First-principles data

compound, symmetry, method, cell volume (Z = 1) [Å³]
PtTa, No. 221, WC, 33.36